Calculated properties

A cadmium substitutional on niobium (Cd_Nb) (12-fold site) in Nb5Te4 (space group I4/m, tetragonal) (1 of 15 replaced) was studied in optB88-vdW, where its density of states within about 0.4 eV of the Fermi energy equals 0.693 states/eV per atom. Within r²SCAN, Ga4PdCu3Y3 (space group Imm2, orthorhombic) is found to have a density of states within about 0.4 eV of the Fermi energy of 0.532 states/eV per atom and a ΔE_mix vs. Immm Y3Pd4Ga4 and Immm Y3Cu4Ga4 of -1.890 meV atom⁻¹. Ca substituting for Mg (next to 1 Mg, 9 Ni, 3 Rh and 3 Y) in Mg3YRhNi7 (space group Cm) (1 in 9) was studied in r²SCAN, where its density of states within about 0.4 eV of the Fermi energy equals 0.881 states/eV per atom. AgCoRu6 (space group P4/mmm, tetragonal) was studied in r²SCAN, where its density of states within about 0.4 eV of the Fermi energy equals 1.234 states/eV per atom. Within HSE, CuAu2Ti (space group P4/mmm, tetragonal) is found to have a density of states within about 0.4 eV of the Fermi energy of 0.372 states/eV per atom, a spin polarisation near the Fermi level of 18.11 % and a maximum local spin moment of 0.820 Bohr magnetons. Li2NaS9 (space group Imm2, orthorhombic) was studied in HSEsol, where its density of states within about 0.4 eV of the Fermi energy equals 0.131 states/eV per atom. Al7Ti (space group P2/m, monoclinic) was studied in GGA-PBEsol, where its density of states within about 0.4 eV of the Fermi energy equals 0.486 states/eV per atom. Within GGA-PBEsol, a neutral O vacancy in Y4In2O (space group I4/mmm) (35-atom cell) is found to have a density of states within about 0.4 eV of the Fermi energy of 0.619 states/eV per atom. Within HSE12, a gallium substitutional on zinc (Ga_Zn) in AlZnY2 (space group Fm-3m, cubic) (1 of 8 replaced) is found to have a density of states within about 0.4 eV of the Fermi energy of 0.406 states/eV per atom. Within WC, AlPt3 (space group P4/mbm, tetragonal) is found to have a density of states within about 0.4 eV of the Fermi energy of 0.529 states/eV per atom. Within GGA-PBEsol, an indium substitutional on silicon (In_Si) (site 2 of 2) in Ni2Pt4GeSi2 (space group Pm, monoclinic) (1 of 8 replaced) is found to have a density of states within about 0.4 eV of the Fermi energy of 0.317 states/eV per atom. Within optB88-vdW, neutral selenium on the sulfur site (Se_S) (next to 2 Hf and 1 Ti) in TiHfS2Se2 (space group Pm, monoclinic) (supercell of 24 atoms) is found to have a density of states within about 0.4 eV of the Fermi energy of 0.201 states/eV per atom. Zr7HfC4N (space group R3m, rhombohedral) was studied in HISS (remark: doubtful: the average over energy may be far from the value at the Fermi level itself, and can even change the other way), where its density of states within about 0.4 eV of the Fermi energy equals 0.256 states/eV per atom. A scandium substitutional on tungsten (Sc_W) in epsilon-W2C (1 of 18 replaced) was studied in GGA-PBEsol, where its density of states within about 0.4 eV of the Fermi energy equals 0.496 states/eV per atom. Within DFT-LDA, Zn4YMg (space group P6/mmm, hexagonal) is found to have a density of states within about 0.4 eV of the Fermi energy of 0.489 states/eV per atom. Within MS-B86bl, Sc4SbTe3 (space group P2/c) is found to have a density of states within about 0.4 eV of the Fermi energy of 0.608 states/eV per atom. Pt3PdSi4 (space group P-1, triclinic) (-4.5% [100] uniaxial strain) was studied in AM05, where its density of states within about 0.4 eV of the Fermi energy equals 0.261 states/eV per atom. Within HSEsol, Zn3Pd2NiSc6 (space group Cmmm, orthorhombic) is found to have a density of states within about 0.4 eV of the Fermi energy of 0.500 states/eV per atom and a highest Gamma-point phonon wavenumber of the calculated cell of 267.0 cm-1. Within GGA-PBEsol, a tungsten substitutional on tantalum (W_Ta) (next to 5 As, 3 P and 3 Ta) in MoTa3As4P4 (space group Cm, monoclinic) (1 of 9 replaced) is found to have a density of states within about 0.4 eV of the Fermi energy of 0.358 states/eV per atom. W4TaZr (space group P6_3mc, hexagonal) was studied in r2SCAN-L, where its density of states within about 0.4 eV of the Fermi energy equals 0.590 states/eV per atom. HfPd6Ge4 (space group P-6m2, hexagonal) was studied in HSE, where its density of states within about 0.4 eV of the Fermi energy equals 0.246 states/eV per atom. Ti5NbC6 (space group P-3m1, trigonal) was studied in HSE, where its density of states within about 0.4 eV of the Fermi energy equals 0.158 states/eV per atom, its G_H equals 212.1 GPa, its polycrystalline Young's modulus (Hill) equals 509.8 GPa, its elastic tensor component C11 equals 570.1 GPa, its elastic tensor component C12 equals 143.5 GPa and its elastic tensor component C13 equals 145.8 GPa. Within r²SCAN, neutral interstitial nitrogen (N_i) in TlPdLa (space group P31m, trigonal) (supercell of 27 atoms) is found to have a density of states within about 0.4 eV of the Fermi energy of 0.610 states/eV per atom. Neutral platinum on the nickel site (Pt_Ni) (site 3 of 3) in Ni5Pt6Mo (space group Cmmm, orthorhombic) (supercell of 36 atoms) was studied in HSE, where its density of states within about 0.4 eV of the Fermi energy equals 0.406 states/eV per atom, its spin polarisation near the Fermi level equals -13.39 %, its M_tot per cell equals 16.62 Bohr magnetons and its maximum local spin moment equals 1.401 Bohr magnetons.